Computed values

zinc silicate (Imma)
functional: r2SCAN
net magnetic moment μ: 0.00 μB/atom